{"formula": "AgPd4Mo", "sg": "Pmmm", "xc": "HSE06", "DOS within ~0.2 eV of E_F [states/eV per atom]": 0.394}
{"formula": "Ga4Zn4La3", "sg": "Immm", "xc": "r²SCAN", "single-crystal elastic constant C11 [GPa]": 106, "single-crystal elastic constant C12 [GPa]": 40.4, "single-crystal elastic constant C13 [GPa]": 54.1, "single-crystal elastic constant C22 [GPa]": 144, "single-crystal elastic constant C23 [GPa]": 43.9, "single-crystal elastic constant C33 [GPa]": 128}
{"formula": "TlPbCsBr6", "sg": "P312", "xc": "HSE06", "enthalpy of formation [eV per atom]": -1.09}
{"formula": "MgCaCs2As2", "sg": "P-4m2", "xc": "r²SCAN+rVV10", "bulk modulus B [GPa]": 25.1}
{"formula": "RuU2C2", "sg": "I4/mmm", "xc": "r²SCAN", "√⟨u²⟩ per Cartesian component for U at 298 K [angstrom]": 0.063, "√⟨u²⟩ per Cartesian component for Ru at 298 K [angstrom]": 0.081, "√⟨u²⟩ per Cartesian component for C at 298 K [angstrom]": 0.083}
{"formula": "ordered CdTe0.5Se0.5", "sg": "P3m1", "case": "mobile electrons", "xc": "r²SCAN+SOC", "remark": "The undoped crystal's own electrons and holes change the coefficient by 10 μV/K or more up to 10¹⁸ per cm³ at 900 K, and the second set's often at heavier doping and lower temperature too. Those values hang on the gap, and on giving electrons and holes the same relaxation time. r2SCAN usually makes a gap too narrow. HSE06 gives these bands a gap of 0.78 eV", "absolute Seebeck coefficient S(T = 600 K) at doping level N = 1e+18 cm⁻³ [uV/K]": -288, "absolute Seebeck coefficient S(T = 600 K) at doping level N = 1e+19 cm⁻³ [uV/K]": -128}
{"formula": "Ba2In17", "sg": "R-3m", "xc": "r²SCAN", "imaginary part of the interband dielectric function at 0.5 eV": 206, "imaginary part of the interband dielectric function at 0.75 eV": 123, "imaginary part of the interband dielectric function at 1 eV": 77, "imaginary part of the interband dielectric function at 1.25 eV": 51, "imaginary part of the interband dielectric function at 1.5 eV": 40, "imaginary part of the interband dielectric function at 2 eV": 22}
{"formula": "ferroelectric lithium niobate", "case": "Ti_Nb defect", "xc": "r²SCAN with HSE06 band edges", "remark": "further charges may be stable", "(+3/+2) triple donor level above the valence band [eV]": 1.08, "(+3/+2) triple donor level below the conduction band [eV]": 3.95}